Calculated properties

With r2SCAN meta-GGA, we obtain for a neutral Ir vacancy in LaIrIn in P-62m (site 2d at 1/3 2/3 0.5, Ir-rich) an unrelaxed E_form of 1.24 eV and a change in total magnetic moment of 0.0 μ_B.
Calculations on V_{Ni}× in NiSrGe in Pnma, #62 (Ni-rich) with r2SCAN meta-GGA yield an unrelaxed E_form of 1.21 eV and a change in total magnetic moment of 0.0 μ_B.
With r2SCAN meta-GGA, we obtain for V_{Al}× in CsCl-type cobalt monoaluminide (Al-rich) an unrelaxed E_form of 3.77 eV and a change in total magnetic moment of 0.0 μ_B.
With r2SCAN meta-GGA, we obtain for V_{Mn}× in Heusler InMnPd₂ (Mn-rich) an unrelaxed E_form of 1.54 eV and a change in total magnetic moment of -4.2 μ_B.
With r2SCAN meta-GGA, we obtain for V_{Ca}× in SnCa in Cmcm, #63 (Ca-rich) an unrelaxed E_form of 2.10 eV.
With r2SCAN meta-GGA, we obtain for V_{Ir}× in barium iridium trioxide in C2/c, #15 (site 8f at 0.01 0.34 0.15, Ir-rich) an unrelaxed E_form of 3.38 eV and a change in total magnetic moment of 3.1 μ_B.
Calculations on V_{W}× in Pt₂W in Immm, #71 (W-rich) with r2SCAN meta-GGA yield an unrelaxed E_form of 2.23 eV and a change in total magnetic moment of 0.0 μ_B.
With r²SCAN+rVV10, we obtain for a neutral Zn vacancy in Hg2ZnSe3 in Cc (Zn-rich) an unrelaxed E_form of 3.44 eV.
Calculations on a neutral As vacancy in Ga4SbAs3 in P-43m (As-rich) with r²SCAN+rVV10 yield an unrelaxed E_form of 3.84 eV.
Calculations on a neutral Ge vacancy in Nb5Ge3 in I4/mcm (site 8h at 0.37 0.87 0, Ge-rich) with r2SCAN meta-GGA yield an unrelaxed E_form of 2.62 eV and a change in total magnetic moment of 0.0 μ_B.
With r2SCAN meta-GGA, we obtain for V_{Al}× in silver aluminium oxide in P6₃/mmc, #194 (Al-rich) an unrelaxed E_form of 12.94 eV and a change in total magnetic moment of 3 μ_B.
With r²SCAN+rVV10, we obtain for V_{S}× in β-gallium monosulfide (S-rich) an unrelaxed E_form of 3.53 eV and a change in total magnetic moment of 0.0 μ_B.
With r2SCAN meta-GGA, we obtain for V_{F}× in SrBa₃N₂F₂ in Cm, #8 (site 2a at 0.34 0 0.13, F-rich) an unrelaxed E_form of 6.39 eV and a change in total magnetic moment of 1 μ_B.
Calculations on V_{Y}× in ZnYAsO in P4/nmm, #129 (Y-rich) with r2SCAN meta-GGA yield an unrelaxed E_form of 9.64 eV.
Calculations on V_{Mo}× in Al₈Mo₃ in C2/m, #12 (site 2a at 0 0 0, Mo-rich) with r2SCAN meta-GGA yield an unrelaxed E_form of 2.54 eV and a change in total magnetic moment of 0.0 μ_B.
Calculations on a neutral Y vacancy in Y2MoO6 in I41/acd (Y-rich) with r2SCAN meta-GGA yield an unrelaxed E_form of 15.42 eV and a change in total magnetic moment of 1 μ_B.
With r2SCAN meta-GGA, we obtain for a neutral Al vacancy in AlF3 in Cmcm (site 8d at 0.25 0.25 0, Al-rich) an unrelaxed E_form of 19.65 eV and a change in total magnetic moment of 3 μ_B.
With r2SCAN meta-GGA, we obtain for V_{Al}× in ordered Ga₀.₁₂₅Al₀.₈₇₅N in Cm, #8 (site 4b at 0.33 0.25 0.17, Al-rich) an unrelaxed E_form of 10.23 eV and a change in total magnetic moment of 3 μ_B.